a learned potential, quasi-harmonic to first order, on a structure that the potential relaxed and DFT didn't run on Cs4I3Cl (space group #123) finished: mean linear thermal expansion at 300 K by a learned potential = 43.2 10⁻⁶/K, mean Grüneisen parameter at 300 K by a learned potential = 2.10, thermal pressure coefficient at 300 K by a learned potential = 2.02 MPa/K, thermal expansion along a at 300 K by a learned potential = 45.1 10⁻⁶/K, thermal expansion along b at 300 K by a learned potential = 45.1 10⁻⁶/K, thermal expansion along c at 300 K by a learned potential = 39.5 10⁻⁶/K
a learned potential, quasi-harmonic to first order, on a structure that the potential relaxed and DFT didn't run on AgCdBr3 (space group #161) finished: mean linear thermal expansion at 300 K by a learned potential = 17.8 10⁻⁶/K, mean Grüneisen parameter at 300 K by a learned potential = 1.60, thermal pressure coefficient at 300 K by a learned potential = 2.43 MPa/K, thermal expansion along a at 300 K by a learned potential = 13.7 10⁻⁶/K, thermal expansion along b at 300 K by a learned potential = 13.7 10⁻⁶/K, thermal expansion along c at 300 K by a learned potential = 25.9 10⁻⁶/K
a learned potential, quasi-harmonic to first order, on a structure that the potential relaxed and DFT didn't run on MgRh5Zn2B2 (space group #127) finished: mean linear thermal expansion at 300 K by a learned potential = 11.2 10⁻⁶/K, mean linear thermal expansion from 300 to 1000 K by a learned potential = 12.1 10⁻⁶/K, mean Grüneisen parameter at 300 K by a learned potential = 2.10, thermal pressure coefficient at 300 K by a learned potential = 6.10 MPa/K, thermal expansion along a at 300 K by a learned potential = 12.9 10⁻⁶/K, thermal expansion along b at 300 K by a learned potential = 12.9 10⁻⁶/K
a learned potential, quasi-harmonic to first order, on a structure that the potential relaxed and DFT didn't run on ErGa3 (space group Pm-3m) finished: mean linear thermal expansion at 300 K by a learned potential = 16.3 10⁻⁶/K, mean linear thermal expansion from 300 to 1000 K by a learned potential = 16.7 10⁻⁶/K, mean Grüneisen parameter at 300 K by a learned potential = 1.68, thermal pressure coefficient at 300 K by a learned potential = 3.60 MPa/K, thermal expansion along a at 300 K by a learned potential = 16.3 10⁻⁶/K, thermal expansion along b at 300 K by a learned potential = 16.3 10⁻⁶/K
PET-MAD, quasi-harmonic to first order (on a structure that the potential relaxed and DFT didn't) run on AcOsPO (space group P4/nmm) finished: mean linear thermal expansion at 300 K by a learned potential = 10.0 10⁻⁶/K, mean linear thermal expansion from 300 to 1000 K by a learned potential = 10.7 10⁻⁶/K, mean Grüneisen parameter at 300 K by a learned potential = 1.34, thermal expansion along a at 300 K by a learned potential = 14.5 10⁻⁶/K, thermal expansion along b at 300 K by a learned potential = 14.5 10⁻⁶/K, thermal expansion along c at 300 K by a learned potential = 1.1 10⁻⁶/K
a learned potential, quasi-harmonic to first order, on a structure that the potential relaxed and DFT didn't run on CaCu3Co4O12 (space group #204) finished: mean linear thermal expansion at 300 K by a learned potential = 6.8 10⁻⁶/K, mean linear thermal expansion from 300 to 1000 K by a learned potential = 9.0 10⁻⁶/K, mean Grüneisen parameter at 300 K by a learned potential = 1.30, thermal pressure coefficient at 300 K by a learned potential = 4.37 MPa/K, thermal expansion along a at 300 K by a learned potential = 6.8 10⁻⁶/K, thermal expansion along b at 300 K by a learned potential = 6.8 10⁻⁶/K
a learned potential, quasi-harmonic to first order, on a structure that the potential relaxed and DFT didn't run on LaIr6CuGa9 (space group #107) finished: mean linear thermal expansion at 300 K by a learned potential = 11.5 10⁻⁶/K, mean Grüneisen parameter at 300 K by a learned potential = 2.12, thermal pressure coefficient at 300 K by a learned potential = 5.49 MPa/K, thermal expansion along a at 300 K by a learned potential = 6.8 10⁻⁶/K, thermal expansion along b at 300 K by a learned potential = 6.8 10⁻⁶/K, thermal expansion along c at 300 K by a learned potential = 20.9 10⁻⁶/K
a learned potential, quasi-harmonic to first order, on a structure that the potential relaxed and DFT didn't run on Mg5Rh6Sb6 (space group #229) finished: mean linear thermal expansion at 300 K by a learned potential = 12.6 10⁻⁶/K, mean linear thermal expansion from 300 to 1000 K by a learned potential = 13.1 10⁻⁶/K, mean Grüneisen parameter at 300 K by a learned potential = 1.86, thermal pressure coefficient at 300 K by a learned potential = 3.89 MPa/K, thermal expansion along a at 300 K by a learned potential = 12.6 10⁻⁶/K, thermal expansion along b at 300 K by a learned potential = 12.6 10⁻⁶/K
a learned potential, quasi-harmonic to first order, on a structure that the potential relaxed and DFT didn't run on Y2Os3Al7Si2 (space group #63) finished: mean linear thermal expansion at 300 K by a learned potential = 8.8 10⁻⁶/K, mean linear thermal expansion from 300 to 1000 K by a learned potential = 9.5 10⁻⁶/K, mean Grüneisen parameter at 300 K by a learned potential = 1.64, thermal pressure coefficient at 300 K by a learned potential = 3.71 MPa/K, thermal expansion along a at 300 K by a learned potential = 8.5 10⁻⁶/K, thermal expansion along b at 300 K by a learned potential = 10.8 10⁻⁶/K
a learned potential, quasi-harmonic to first order, on a structure that the potential relaxed and DFT didn't run on Li4MoO5 (space group P-1) finished: mean linear thermal expansion at 300 K by a learned potential = 23.7 10⁻⁶/K, mean Grüneisen parameter at 300 K by a learned potential = 1.63, thermal pressure coefficient at 300 K by a learned potential = 5.68 MPa/K
PET-OMat, quasi-harmonic to first order (on a structure that the potential relaxed and DFT didn't) run on Gd2Mn2I (space group #194) finished: mean linear thermal expansion at 300 K by a learned potential = 19.7 10⁻⁶/K, thermal expansion along a at 300 K by a learned potential = 16.0 10⁻⁶/K, thermal expansion along b at 300 K by a learned potential = 16.0 10⁻⁶/K, thermal expansion along c at 300 K by a learned potential = 27.1 10⁻⁶/K
a learned potential, quasi-harmonic to first order, on a structure that the potential relaxed and DFT didn't run on RuRh3As12 (space group #148) finished: mean linear thermal expansion at 300 K by a learned potential = 6.4 10⁻⁶/K, mean linear thermal expansion from 300 to 1000 K by a learned potential = 6.9 10⁻⁶/K, mean Grüneisen parameter at 300 K by a learned potential = 1.30, thermal pressure coefficient at 300 K by a learned potential = 2.62 MPa/K, thermal expansion along a at 300 K by a learned potential = 6.5 10⁻⁶/K, thermal expansion along b at 300 K by a learned potential = 6.5 10⁻⁶/K
a learned potential, quasi-harmonic to first order, on a structure that the potential relaxed and DFT didn't run on Li2CoO3 (space group #70) finished: mean linear thermal expansion at 300 K by a learned potential = 14.1 10⁻⁶/K, mean linear thermal expansion from 300 to 1000 K by a learned potential = 17.3 10⁻⁶/K, mean Grüneisen parameter at 300 K by a learned potential = 1.39, thermal pressure coefficient at 300 K by a learned potential = 5.24 MPa/K, thermal expansion along a at 300 K by a learned potential = 12.2 10⁻⁶/K, thermal expansion along b at 300 K by a learned potential = 17.1 10⁻⁶/K
a learned potential, quasi-harmonic to first order, on a structure that the potential relaxed and DFT didn't run on RbKPtC2 (space group #11) finished: mean linear thermal expansion at 300 K by a learned potential = 17.8 10⁻⁶/K, mean Grüneisen parameter at 300 K by a learned potential = 1.13, thermal pressure coefficient at 300 K by a learned potential = 1.57 MPa/K
a learned potential, quasi-harmonic to first order, on a structure that the potential relaxed and DFT didn't run on Ti5Si3C (space group #193) finished: mean linear thermal expansion at 300 K by a learned potential = 8.9 10⁻⁶/K, mean Grüneisen parameter at 300 K by a learned potential = 1.67, thermal pressure coefficient at 300 K by a learned potential = 4.19 MPa/K, thermal expansion along a at 300 K by a learned potential = 4.0 10⁻⁶/K, thermal expansion along b at 300 K by a learned potential = 4.0 10⁻⁶/K, thermal expansion along c at 300 K by a learned potential = 18.6 10⁻⁶/K
PET-OMAD, quasi-harmonic to first order, on a structure that the potential relaxed and DFT didn't run on antiperovskite Sr3SnO finished: mean linear thermal expansion at 300 K by a learned potential = 19.2 10⁻⁶/K, mean Grüneisen parameter at 300 K by a learned potential = 1.73, thermal pressure coefficient at 300 K by a learned potential = 2.58 MPa/K, thermal expansion along a at 300 K by a learned potential = 19.2 10⁻⁶/K, thermal expansion along b at 300 K by a learned potential = 19.2 10⁻⁶/K, thermal expansion along c at 300 K by a learned potential = 19.2 10⁻⁶/K
PET-MAD, quasi-harmonic to first order (on a structure that the potential relaxed and DFT didn't) run on LaZnPO (space group #129) finished: mean linear thermal expansion at 300 K by a learned potential = 10.2 10⁻⁶/K, mean linear thermal expansion from 300 to 1000 K by a learned potential = 10.9 10⁻⁶/K, mean Grüneisen parameter at 300 K by a learned potential = 1.12, thermal expansion along a at 300 K by a learned potential = 10.4 10⁻⁶/K, thermal expansion along b at 300 K by a learned potential = 10.4 10⁻⁶/K, thermal expansion along c at 300 K by a learned potential = 9.8 10⁻⁶/K
PET-MAD, quasi-harmonic to first order (on a structure that the potential relaxed and DFT didn't) run on LaRuPO (space group P4/nmm) finished: mean linear thermal expansion at 300 K by a learned potential = 7.8 10⁻⁶/K, mean linear thermal expansion from 300 to 1000 K by a learned potential = 8.5 10⁻⁶/K, mean Grüneisen parameter at 300 K by a learned potential = 1.08, thermal expansion along a at 300 K by a learned potential = 9.6 10⁻⁶/K, thermal expansion along b at 300 K by a learned potential = 9.6 10⁻⁶/K, thermal expansion along c at 300 K by a learned potential = 4.1 10⁻⁶/K
PET-OMat, quasi-harmonic to first order, on a structure that the potential relaxed and DFT didn't run on Th2MoC2 (space group #12) finished: mean linear thermal expansion at 300 K by a learned potential = 6.8 10⁻⁶/K, mean linear thermal expansion from 300 to 1000 K by a learned potential = 7.5 10⁻⁶/K, mean Grüneisen parameter at 300 K by a learned potential = 1.26, thermal pressure coefficient at 300 K by a learned potential = 2.39 MPa/K
a learned potential, quasi-harmonic to first order, on a structure that the potential relaxed and DFT didn't run on Li3In (space group #225) finished: mean linear thermal expansion at 300 K by a learned potential = 31.8 10⁻⁶/K, mean Grüneisen parameter at 300 K by a learned potential = 1.13, thermal pressure coefficient at 300 K by a learned potential = 2.29 MPa/K, thermal expansion along a at 300 K by a learned potential = 31.8 10⁻⁶/K, thermal expansion along b at 300 K by a learned potential = 31.8 10⁻⁶/K, thermal expansion along c at 300 K by a learned potential = 31.8 10⁻⁶/K
PET-OMat, quasi-harmonic to first order, on a structure that the potential relaxed and DFT didn't run on HgTl2Sb (space group #129) finished: mean linear thermal expansion at 300 K by a learned potential = 28.2 10⁻⁶/K, mean Grüneisen parameter at 300 K by a learned potential = 1.95, thermal pressure coefficient at 300 K by a learned potential = 2.69 MPa/K, thermal expansion along a at 300 K by a learned potential = -102.1 10⁻⁶/K, thermal expansion along b at 300 K by a learned potential = -102.1 10⁻⁶/K, thermal expansion along c at 300 K by a learned potential = 288.8 10⁻⁶/K
PET-OMAD, quasi-harmonic to first order, on a structure that the potential relaxed and DFT didn't run on CaHgSn (space group #189) finished: mean linear thermal expansion at 300 K by a learned potential = 27.7 10⁻⁶/K, thermal expansion along a at 300 K by a learned potential = 17.9 10⁻⁶/K, thermal expansion along b at 300 K by a learned potential = 17.9 10⁻⁶/K, thermal expansion along c at 300 K by a learned potential = 47.1 10⁻⁶/K
a learned potential, quasi-harmonic to first order, on a structure that the potential relaxed and DFT didn't run on Ba2TiOF6 (space group #9) finished: mean linear thermal expansion at 300 K by a learned potential = 18.0 10⁻⁶/K, mean Grüneisen parameter at 300 K by a learned potential = 1.44, thermal pressure coefficient at 300 K by a learned potential = 3.35 MPa/K
a learned potential, quasi-harmonic to first order, on a structure that the potential relaxed and DFT didn't run on Pd3Al7 (space group #229) finished: mean linear thermal expansion at 300 K by a learned potential = 8.8 10⁻⁶/K, mean linear thermal expansion from 300 to 1000 K by a learned potential = 9.6 10⁻⁶/K, mean Grüneisen parameter at 300 K by a learned potential = 1.38, thermal pressure coefficient at 300 K by a learned potential = 3.15 MPa/K, thermal expansion along a at 300 K by a learned potential = 8.8 10⁻⁶/K, thermal expansion along b at 300 K by a learned potential = 8.8 10⁻⁶/K
PET-OMAD, quasi-harmonic to first order, on a structure that the potential relaxed and DFT didn't run on MgZr (space group #221) finished: mean linear thermal expansion at 300 K by a learned potential = 13.9 10⁻⁶/K, mean linear thermal expansion from 300 to 1000 K by a learned potential = 14.6 10⁻⁶/K, mean Grüneisen parameter at 300 K by a learned potential = 1.57, thermal pressure coefficient at 300 K by a learned potential = 2.84 MPa/K, thermal expansion along a at 300 K by a learned potential = 13.9 10⁻⁶/K, thermal expansion along b at 300 K by a learned potential = 13.9 10⁻⁶/K
PET-OMat, quasi-harmonic to first order (on a structure that the potential relaxed and DFT didn't) run on LiHoThMg (space group #216) finished: mean linear thermal expansion at 300 K by a learned potential = 13.5 10⁻⁶/K, mean linear thermal expansion from 300 to 1000 K by a learned potential = 14.1 10⁻⁶/K, mean Grüneisen parameter at 300 K by a learned potential = 1.12, thermal expansion along a at 300 K by a learned potential = 13.5 10⁻⁶/K, thermal expansion along b at 300 K by a learned potential = 13.5 10⁻⁶/K, thermal expansion along c at 300 K by a learned potential = 13.5 10⁻⁶/K
a learned potential, quasi-harmonic to first order, on a structure that the potential relaxed and DFT didn't run on BaAu4Si (space group #191) finished: mean linear thermal expansion at 300 K by a learned potential = 16.2 10⁻⁶/K, mean Grüneisen parameter at 300 K by a learned potential = 2.42, thermal pressure coefficient at 300 K by a learned potential = 4.63 MPa/K, thermal expansion along a at 300 K by a learned potential = 21.4 10⁻⁶/K, thermal expansion along b at 300 K by a learned potential = 21.4 10⁻⁶/K, thermal expansion along c at 300 K by a learned potential = 5.7 10⁻⁶/K
a learned potential, quasi-harmonic to first order, on a structure that the potential relaxed and DFT didn't run on DyRhBi (space group #216) finished: mean linear thermal expansion at 300 K by a learned potential = 11.5 10⁻⁶/K, mean linear thermal expansion from 300 to 1000 K by a learned potential = 11.7 10⁻⁶/K, mean Grüneisen parameter at 300 K by a learned potential = 1.97, thermal pressure coefficient at 300 K by a learned potential = 3.37 MPa/K, thermal expansion along a at 300 K by a learned potential = 11.5 10⁻⁶/K, thermal expansion along b at 300 K by a learned potential = 11.5 10⁻⁶/K
a learned potential, quasi-harmonic to first order, on a structure that the potential relaxed and DFT didn't run on Zr5CoBi3 (space group #193) finished: mean linear thermal expansion at 300 K by a learned potential = 10.6 10⁻⁶/K, mean linear thermal expansion from 300 to 1000 K by a learned potential = 10.9 10⁻⁶/K, mean Grüneisen parameter at 300 K by a learned potential = 1.92, thermal pressure coefficient at 300 K by a learned potential = 3.59 MPa/K, thermal expansion along a at 300 K by a learned potential = 9.4 10⁻⁶/K, thermal expansion along b at 300 K by a learned potential = 9.4 10⁻⁶/K
a learned potential, quasi-harmonic to first order, on a structure that the potential relaxed and DFT didn't run on DyMg4CuAg4 (space group #99) finished: mean linear thermal expansion at 300 K by a learned potential = 20.6 10⁻⁶/K, mean Grüneisen parameter at 300 K by a learned potential = 1.88, thermal pressure coefficient at 300 K by a learned potential = 4.06 MPa/K, thermal expansion along a at 300 K by a learned potential = 20.5 10⁻⁶/K, thermal expansion along b at 300 K by a learned potential = 20.5 10⁻⁶/K, thermal expansion along c at 300 K by a learned potential = 20.8 10⁻⁶/K
a learned potential, quasi-harmonic to first order, on a structure that the potential relaxed and DFT didn't run on Li4WO5 (space group #2) finished: mean linear thermal expansion at 300 K by a learned potential = 24.3 10⁻⁶/K, mean Grüneisen parameter at 300 K by a learned potential = 1.81, thermal pressure coefficient at 300 K by a learned potential = 6.27 MPa/K
a learned potential, quasi-harmonic to first order, on a structure that the potential relaxed and DFT didn't run on Ba2Au17 (space group R-3m) finished: mean linear thermal expansion at 300 K by a learned potential = 14.4 10⁻⁶/K, mean linear thermal expansion from 300 to 1000 K by a learned potential = 14.6 10⁻⁶/K, mean Grüneisen parameter at 300 K by a learned potential = 2.61, thermal pressure coefficient at 300 K by a learned potential = 5.41 MPa/K, thermal expansion along a at 300 K by a learned potential = 14.2 10⁻⁶/K, thermal expansion along b at 300 K by a learned potential = 14.2 10⁻⁶/K